{"formula": "Ag1 Pd1 Zr1 (110)", "sg": "No. 107", "case": "4.9-Å-thick slab", "xc": "PBEsol+DMFT", "electronic heat capacity coefficient γ [mJ/(mol K²)]": 6.543}
{"formula": "Y3Ga12Al", "sg": "P4/mmm", "xc": "r2SCAN meta-GGA", "energy above hull [meV/atom]": 85, "cohesive energy [eV/atom]": 3.49, "states at Fermi level [per eV per atom]": 0.33, "unenhanced Sommerfeld coefficient [mJ/(mol K²)]": 12.5, "density [g/cm³]": 6.26}
{"formula": "Cu12 Sr2 Zn5", "sg": "No. 166", "xc": "r2SCAN meta-GGA", "energy above hull [meV/atom]": 48, "cohesive energy [eV/atom]": 3.11, "states at Fermi level [per eV per atom]": 0.38, "unenhanced Sommerfeld coefficient [mJ/(mol K²)]": 16.9, "density [g/cm³]": 7.49}
{"formula": "S3 Te1 V1 W1", "sg": "No. 156", "xc": "PBEsol+DMFT", "electronic heat capacity coefficient γ [mJ/(mol K²)]": 13.638}
{"formula": "B4 Fe3 Mo1", "sg": "No. 2", "xc": "PBEsol+DMFT", "electronic heat capacity coefficient γ [mJ/(mol K²)]": 59.664}
{"formula": "In2 Ir3 Ta1", "sg": "No. 123", "xc": "r2SCAN meta-GGA", "energy above hull [meV/atom]": 173, "cohesive energy [eV/atom]": 6.04, "states at Fermi level [per eV per atom]": 0.54, "unenhanced Sommerfeld coefficient [mJ/(mol K²)]": 7.62, "density [g/cm³]": 16.54, "formation energy with spin-orbit coupling [eV/atom]": -0.340}
{"formula": "Br1 I2 Pd1", "sg": "No. 59", "xc": "r2SCAN+rVV10", "energy above hull [meV/atom]": 49, "cohesive energy [eV/atom]": 2.42, "states at Fermi level [per eV per atom]": 0.74, "unenhanced Sommerfeld coefficient [mJ/(mol K²)]": 6.92, "density [g/cm³]": 6.18, "formation energy with spin-orbit coupling [eV/atom]": -0.218}
{"formula": "NaLi2Ba3H9", "sg": "P-3m1", "xc": "r2SCAN meta-GGA", "isochoric heat capacity (50 K) [J/(mol K)]": 51, "isochoric heat capacity (100 K) [J/(mol K)]": 93, "isochoric heat capacity (200 K) [J/(mol K)]": 165, "isochoric heat capacity (298 K) [J/(mol K)]": 224, "isochoric heat capacity (600 K) [J/(mol K)]": 316, "isochoric heat capacity (1000 K) [J/(mol K)]": 351}
{"formula": "Ag1 Rh2 Zn3", "sg": "No. 123", "xc": "PBEsol+DMFT", "electronic heat capacity coefficient γ [mJ/(mol K²)]": 3.462}
{"formula": "Ca3 Cu1 Mg2", "sg": "No. 63", "xc": "r2SCAN meta-GGA", "energy above hull [meV/atom]": 119, "cohesive energy [eV/atom]": 2.25, "states at Fermi level [per eV per atom]": 0.67, "unenhanced Sommerfeld coefficient [mJ/(mol K²)]": 9.42, "density [g/cm³]": 2.24}
{"formula": "Ga1 In1 Pt6", "sg": "No. 123", "xc": "r2SCAN meta-GGA", "energy above hull [meV/atom]": 14, "cohesive energy [eV/atom]": 5.36, "states at Fermi level [per eV per atom]": 0.76, "unenhanced Sommerfeld coefficient [mJ/(mol K²)]": 14.32, "density [g/cm³]": 18.08, "formation energy with spin-orbit coupling [eV/atom]": -0.415}
{"formula": "L12 CrCo3", "xc": "PBEsol+DMFT", "electronic heat capacity coefficient γ [mJ/(mol K²)]": 24.820}
{"formula": "CoTl2", "sg": "Fddd", "xc": "PBEsol+DMFT", "electronic heat capacity coefficient γ [mJ/(mol K²)]": 29.547}
{"formula": "Sn1 Ta1 Ti1 (001)", "sg": "No. 139", "case": "7.3-Å-thick slab", "xc": "PBEsol+DMFT", "electronic heat capacity coefficient γ [mJ/(mol K²)]": 6.195}
{"formula": "Au2 Pd1 Sc8", "sg": "No. 12", "xc": "r2SCAN meta-GGA", "energy above hull [meV/atom]": 36, "cohesive energy [eV/atom]": 4.46, "states at Fermi level [per eV per atom]": 0.44, "unenhanced Sommerfeld coefficient [mJ/(mol K²)]": 11.4, "density [g/cm³]": 6.04, "formation energy with spin-orbit coupling [eV/atom]": -0.557}
{"formula": "Rh1 Sn2", "sg": "No. 140", "xc": "PBEsol+DMFT", "electronic heat capacity coefficient γ [mJ/(mol K²)]": 2.898}
{"formula": "PbSi7", "sg": "R3", "xc": "DFT (PBEsol)", "lowest optical phonon at the zone centre (negative if imaginary) [cm⁻¹]": 69.16, "mean linear thermal expansion coefficient at 300 K [10⁻⁶/K]": 2.103, "mean Grüneisen parameter at 300 K": 0.247, "heat capacity at constant pressure at 300 K [J/(mol K)]": 172.72, "entropy at 298.15 K [J/(mol K)]": 216.40}
{"formula": "Ca2 Pt1 Zn1", "sg": "No. 123", "xc": "r2SCAN meta-GGA", "energy above hull [meV/atom]": 117, "cohesive energy [eV/atom]": 3.42, "states at Fermi level [per eV per atom]": 0.50, "unenhanced Sommerfeld coefficient [mJ/(mol K²)]": 4.68, "density [g/cm³]": 6.30, "formation energy with spin-orbit coupling [eV/atom]": -0.562}
{"formula": "Ir1 Ni7", "sg": "No. 225", "xc": "r2SCAN meta-GGA", "energy above hull [meV/atom]": 16, "cohesive energy [eV/atom]": 4.95, "states at Fermi level [per eV per atom]": 1.27, "unenhanced Sommerfeld coefficient [mJ/(mol K²)]": 23.84, "density [g/cm³]": 11.22, "formation energy with spin-orbit coupling [eV/atom]": 0.005}
{"formula": "O6 Sr2 Ta1 Zn1", "sg": "No. 14", "xc": "r2SCAN meta-GGA", "energy above hull [meV/atom]": 69, "cohesive energy [eV/atom]": 5.74, "states at Fermi level [per eV per atom]": 0.33, "unenhanced Sommerfeld coefficient [mJ/(mol K²)]": 7.7, "density [g/cm³]": 6.82, "formation energy with spin-orbit coupling [eV/atom]": -2.732}
{"formula": "B4 Mo2 Ti3 W1", "sg": "No. 38", "case": "element: B", "xc": "a learned potential, harmonic, on a structure that the potential relaxed and DFT didn't", "ratio of the lowest phonon gap's upper edge to its lower (1 if there is no gap) by a learned potential": 1.3, "zero-point energy by a learned potential [meV per atom]": 69.2, "vibrational entropy at 298 K by a learned potential [J/(mol K)]": 166, "mean frequency of B's vibrations by a learned potential [cm⁻¹]": 546, "root-mean-square displacement of B along one axis at 298 K by a learned potential [Å]": 0.063}
{"formula": "Al3 Cu7", "sg": "No. 12", "xc": "r2SCAN meta-GGA", "energy above hull [meV/atom]": 25, "cohesive energy [eV/atom]": 4.00, "states at Fermi level [per eV per atom]": 0.25, "unenhanced Sommerfeld coefficient [mJ/(mol K²)]": 5.9, "density [g/cm³]": 7.13}
{"formula": "BaAlGeF", "sg": "P4/nmm", "xc": "r2SCAN meta-GGA", "isochoric heat capacity (50 K) [J/(mol K)]": 27.2, "isochoric heat capacity (100 K) [J/(mol K)]": 59.6, "isochoric heat capacity (200 K) [J/(mol K)]": 85.6, "isochoric heat capacity (298 K) [J/(mol K)]": 92.8, "isochoric heat capacity (600 K) [J/(mol K)]": 98.0, "isochoric heat capacity (1000 K) [J/(mol K)]": 99.2}
{"formula": "Co5 Ge3", "sg": "No. 15", "xc": "r2SCAN+DMFT at 600 K with a fixed double counting", "magnetic ions' share of the states at the poorer edge of the gap by DMFT, taken as 0 if there is no gap or a wide band sets it [%]": 0.00, "electronic heat capacity coefficient by DMFT [mJ/(mol K²)]": 25.6}
{"formula": "Ga7 Zn5", "sg": "No. 12", "xc": "r2SCAN meta-GGA", "energy above hull [meV/atom]": 100, "cohesive energy [eV/atom]": 2.17, "states at Fermi level [per eV per atom]": 0.31, "unenhanced Sommerfeld coefficient [mJ/(mol K²)]": 8.9, "density [g/cm³]": 6.54}
{"formula": "Al1 Ti1", "sg": "No. 62", "xc": "r2SCAN meta-GGA", "energy above hull [meV/atom]": 23, "cohesive energy [eV/atom]": 4.56, "states at Fermi level [per eV per atom]": 0.47, "unenhanced Sommerfeld coefficient [mJ/(mol K²)]": 2.20, "density [g/cm³]": 3.86, "experiment": "Al1 Ti1 (L1_0, P4/mmm): cohesive energy = 4.51 eV per atom; Al1 Ti1 (γ, tetragonal, P4/mmm): density = 3.84 g/cm³"}
{"formula": "Ca1 Hf4 N6", "sg": "No. 63", "xc": "r2SCAN, harmonic, at constant volume", "harmonic heat capacity at 298 K by r2SCAN [J/(mol K)]": 209}
{"formula": "Ga1 Pt1 Ti2", "sg": "No. 123", "xc": "r2SCAN meta-GGA", "energy above hull [meV/atom]": 10, "cohesive energy [eV/atom]": 5.24, "states at Fermi level [per eV per atom]": 0.60, "unenhanced Sommerfeld coefficient [mJ/(mol K²)]": 5.68, "density [g/cm³]": 9.64, "formation energy with spin-orbit coupling [eV/atom]": -0.771}
{"formula": "Pd4 Yb3", "sg": "No. 148", "xc": "r2SCAN meta-GGA", "energy above hull [meV/atom]": 9, "cohesive energy [eV/atom]": 4.03, "states at Fermi level [per eV per atom]": 2.14, "unenhanced Sommerfeld coefficient [mJ/(mol K²)]": 35.35, "density [g/cm³]": 11.17, "formation energy with spin-orbit coupling [eV/atom]": -0.852}
{"formula": "Cu1 Y1 Zn1", "sg": "No. 189", "xc": "r2SCAN meta-GGA", "energy above hull [meV/atom]": 8, "cohesive energy [eV/atom]": 3.50, "states at Fermi level [per eV per atom]": 0.60, "unenhanced Sommerfeld coefficient [mJ/(mol K²)]": 4.23, "density [g/cm³]": 6.50}
{"formula": "Ta3NbW2Ag2", "sg": "Pmm2", "case": "at 3 GPa", "xc": "PBEsol+DMFT", "electronic heat capacity coefficient γ [mJ/(mol K²)]": 19.040}
{"formula": "La6 Se5", "sg": "No. 12", "xc": "r2SCAN+rVV10", "energy above hull [meV/atom]": 48, "cohesive energy [eV/atom]": 5.55, "states at Fermi level [per eV per atom]": 0.61, "unenhanced Sommerfeld coefficient [mJ/(mol K²)]": 15.7, "density [g/cm³]": 6.14}